Within DFT (r2SCAN), Ba6RhAu2 (P21/c) is found to have a formation energy of -0.5 eV per atom.